DFT results

formula & symmetry & theory & strontium electric field gradient (V$_{zz}$) [×10²¹ V/m²] & electric field gradient asymmetry η at the strontium nucleus & Sr quadrupolar coupling magnitude [MHz] & Sr NQR frequency ν$_{NQR}$ (highest line) [MHz] & zinc electric field gradient (V$_{zz}$) [×10²¹ V/m²] & electric field gradient asymmetry η at the zinc nucleus \\
\hline
SrZnIn & C2/m & DFT-r2SCAN & 2.16 & 0.10 & 15.9 & 2.65 & 3.46 & 0.22 \\